* Bi2Mg [Cmcm, no. 63]: r2SCAN+rVV10 E above hull 133 meV per atom, cohesion energy 2.34 eV per atom, DOS(E_F) 0.41 per eV per atom, γ_band 2.88 mJ/(mol K²), density ρ 8.38 g/cm³, SOC-corrected formation energy -0.025 eV per atom
* Ba2NbO4 [I4/mmm]: r2SCAN E above hull 6 meV per atom, cohesion energy 6.15 eV per atom, DOS(E_F) 0.30 per eV per atom, γ_band 4.90 mJ/(mol K²), density ρ 6.36 g/cm³